Computed values

Task: estimate the r²SCAN result for monoclinic Ga4Al3N5As2 (Cm, monoclinic).
Answer: V/N 13.6 Å3/atom

Task: estimate the r²SCAN result for CaHfN2 (R-3m).
Answer: distance to the convex hull 0.0 meV per atom, E_coh 6.32 eV atom⁻¹, volumetric mass density 7.88 g/cm3 and formation energy per atom including spin-orbit coupling -1.816 eV atom⁻¹

Task: estimate the r²SCAN result for tetragonal La2Ag2O2TeSe (P4mm, tetragonal).
Answer: effective longitudinal optical phonon frequency 34 meV

Q: What does r2SCAN+rVV10 give for rhombohedral CaGeTe2 (R-3m, rhombohedral)?
A: The G-modulus is 31 GPa and the E is 77 GPa.

Q: What does r2SCAN shifted to the HSE06 gap give for tetragonal RbNa2VO4 (I-42m, tetragonal)?
A: The photon energy at which the direct absorption coefficient reaches 1 μm⁻¹ is 5.53 eV, the theoretical absorption onset energy minus bandgap is 0.04 eV, the photon energy at which the direct absorption coefficient reaches 10 μm⁻¹ is 5.68 eV, the optical absorption coefficient for vertical transitions at a wavelength of 589 nm is 0.00 per μm and the ideal solar conversion efficiency of a 0.5 micron thick PV cell without phonon-assisted absorption is 0.0 %.

Experiment gives Te2I (Pnma) a density of 5.86 g/cm³ (single crystal, observed density, direct density measurement).
Q: What does r2SCAN+rVV10 give for Te2I (Pnma)?
A: The distance to the convex hull is 0.0 meV per atom, the E_coh is 2.22 eV atom⁻¹, the volumetric mass density is 5.71 g/cm3 and the formation energy per atom including spin-orbit coupling is -0.063 eV atom⁻¹.

Task: estimate the GGA-PBEsol result for tetragonal AgCuZnSiSe4 (I-4, tetragonal).
Answer: min. optical phonon freq. at Γ (imag. as negative) 43.85 cm⁻¹

Task: estimate the r2SCAN + spin-orbit coupling result for cubic Cs2ThBr6 (Fm-3m, cubic).
Answer: r2SCAN+SOC band gap 4.33 eV

Task: estimate the r²SCAN result for monoclinic Co2Ni (C2/m, monoclinic).
Answer: occupation n_3d per Co atom 7.8, mean energy of the filled cobalt 3d states measured from the Fermi level -2.82 eV, occupation n_3d per Ni atom 8.8 and mean energy of the filled nickel 3d states measured from the Fermi level -2.51 eV

Q: What does HSE06 + spin-orbit coupling give for tetragonal Ag5(PO4)Se (P4/nmm, tetragonal)?
A: The intrinsic σ/τ at 900 K is 0.0019 ×10¹⁸ per Ω m s.

Q: What does r²SCAN give for orthorhombic Ta3Nb4Pd (Pmmm, orthorhombic)?
A: The theoretical band gap in the presence of spin-orbit coupling is 0.00 eV.

Q: What does r²SCAN give for tetragonal Y2MgSn9 (P4/mmm, tetragonal)?
A: The Im ε_inter at ħω = 3 eV is 12 and the Im ε_inter at ħω = 5 eV is 4.4.

Q: What does r2SCAN+rVV10 and HSE06 give for CuS2O5 (C2/c)?
A: The ε(0) is 5.9.

Task: estimate the r²SCAN result for monoclinic LaMg2Cu2 (C2/m, monoclinic).
Answer: main component V_zz of the EFG tensor at La 6.97 ×10²¹ V/m², asymmetry parameter η of the La EFG tensor 0.03, La NQCC (absolute value) 34.7 MHz, highest NQR transition frequency for La 7.44 MHz, main component V_zz of the EFG tensor at Mg -1.42 ×10²¹ V/m² and asymmetry parameter η of the Mg EFG tensor 0.07

Q: What does r²SCAN give for cubic Na6(SO4)2IF (Fm-3m, cubic)?
A: The electron effective mass m* is 0.49 m0.

Task: estimate the r2SCAN with HSE06 band edges result for Mg_Sc in orthorhombic scandium vanadate (ScVO4) (Cmcm, orthorhombic).
Answer: no. of unpaired electrons for defect charge +1 0.00, no. of unpaired electrons for defect charge 0 1 and no. of unpaired electrons for defect charge -1 0.00

Task: estimate the r²SCAN result for tetragonal Sr2PtAu3In4 (P-4m2, tetragonal).
Answer: main component V_zz of the EFG tensor at Sr 0.42 ×10²¹ V/m², asymmetry parameter η of the Sr EFG tensor 0.69, Sr NQCC (absolute value) 3.12 MHz and highest NQR transition frequency for Sr 0.499 MHz

Task: estimate the r2SCAN+rVV10 result for monoclinic Li3TaO4(001) covered by cubic MgRh2O4(100).
Answer: work of separation W_sep 1.79 J m⁻², closest atomic contact across the interface 1.98 Å and dipole-induced potential shift at the interface -0.0998 eV

Q: What does r²SCAN give for hexagonal EuGa2 (P6/mmm, hexagonal)?
A: The formation energy from the elements is -0.64 eV atom⁻¹.

Q: What does r²SCAN give for tetragonal Ba5Pd2In (I4/mcm, tetragonal)?
A: The single-crystal elastic constant C11 is 32.2 GPa, the single-crystal elastic constant C12 is 23.4 GPa, the single-crystal elastic constant C13 is 15.5 GPa, the single-crystal elastic constant C33 is 35.8 GPa, the single-crystal elastic constant C44 is 12.7 GPa and the single-crystal elastic constant C66 is 10.4 GPa.

Q: What does r²SCAN give for α-triphosphorus pentanitride (C2/c, monoclinic) (temperature: 300 K)?
A: The intragrain lattice thermal conductivity along a for a grain size of 100 nm is 9.9 W/(m·K), the lattice thermal conductivity along the b axis within a single 100 nm grain is 6.4 W/(m·K) and the lattice thermal conductivity along the c axis within a single 100 nm grain is 8.6 W/(m·K).

Task: estimate the r2SCAN+rVV10 result for rhombohedral zinc thiogallate (ZnGa2S4) (R-3m, rhombohedral).
Answer: conduction-band effective mass parallel to the ab plane 0.20 m0 and electron effective mass m_e* along the c direction 0.33 m0

Q: What does GGA-PBEsol give for rhombohedral La6BiAsO12 (R-3, rhombohedral) (remark: doubtful)?
A: The directional harmonic mean hole mass ⟨1/m_h*⟩⁻¹ is 4.420 m0.

Task: estimate the r²SCAN result for D022 VNi3.
Answer: min. optical phonon freq. at Γ (imag. as negative) 213.8 cm⁻¹